Simulation summary

Rb2KInH6 (Fm-3m) was studied in r2SCAN shifted to the HSE06 gap, where its direct absorption onset at α = 10 μm⁻¹ equals 5.15 eV, its direct contribution to the absorption coefficient at 589 nm equals 0.00 per μm and its ideal PCE at 0.5 μm absorber thickness (direct transitions only) equals 0.5 %. cubic Cd₃BeS₄ (#215) was studied in r2SCAN shifted to the HSE06 gap, where its direct absorption onset at α = 10 μm⁻¹ equals 3.78 eV, its direct contribution to the absorption coefficient at 589 nm equals 0.00 per μm and its ideal PCE at 0.5 μm absorber thickness (direct transitions only) equals 7.4 %. cubic Fr₂NaCeBr₆ (#225) was studied in r2SCAN+U shifted to the HSE06 gap, where its direct absorption onset at α = 10 μm⁻¹ equals 7.22 eV, its direct contribution to the absorption coefficient at 589 nm equals 0.00 per μm and its ideal PCE at 0.5 μm absorber thickness (direct transitions only) equals 0.0 %. Rb2Hg(CN)4 (Fd-3m) was studied in r2SCAN+rVV10 shifted to the HSE06 gap, where its direct absorption onset at α = 10 μm⁻¹ equals 7.49 eV, its direct contribution to the absorption coefficient at 589 nm equals 0.00 per μm and its ideal PCE at 0.5 μm absorber thickness (direct transitions only) equals 0.0 %. monoclinic Rb₂Tl₂Se₃ (#12) was studied in r2SCAN+rVV10 shifted to the HSE06 gap, where its direct absorption onset at α = 10 μm⁻¹ equals 1.20 eV and its ideal PCE at 0.5 μm absorber thickness (direct transitions only) equals 17.3 %. Within r2SCAN+rVV10 shifted to the HSE06 gap, monoclinic PtPuBr₆ (#12) is found to have a direct absorption onset at α = 10 μm⁻¹ of 1.18 eV and an ideal PCE at 0.5 μm absorber thickness (direct transitions only) of 32.2 %. Within r2SCAN+U+rVV10 shifted to the HSE06 gap, monoclinic MnBr₂Cl₂ (#15) is found to have a direct absorption onset at α = 10 μm⁻¹ of 0.99 eV and an ideal PCE at 0.5 μm absorber thickness (direct transitions only) of 30.0 %. Within r2SCAN shifted to the HSE06 gap, BaBiF7 (Pa-3) is found to have a direct absorption onset at α = 10 μm⁻¹ of 4.82 eV, a direct contribution to the absorption coefficient at 589 nm of 0.00 per μm and an ideal PCE at 0.5 μm absorber thickness (direct transitions only) of 0.0 %.